{"formula": "Cd2MgS3", "sg": "P-3m1", "case": "+4.5% biaxial strain in the (0001) plane, other dimensions held", "xc": "r2SCAN", "remark": "without LO-TO splitting", "highest zone-center phonon [cm⁻¹]": 286}
{"formula": "TiNBr", "sg": "R-3m", "case": "-1% uniaxial strain along [11-20]", "xc": "rVV10", "remark": "without LO-TO splitting", "highest zone-center phonon [cm⁻¹]": 587}
{"formula": "AlBiS2", "sg": "C2/c", "xc": "r2SCAN", "remark": "without LO-TO splitting", "highest zone-center phonon [cm⁻¹]": 416}
{"formula": "PbHg3SeTe3", "sg": "R3m", "xc": "vdW-DF3-opt1", "remark": "without LO-TO splitting", "highest zone-center phonon [cm⁻¹]": 147}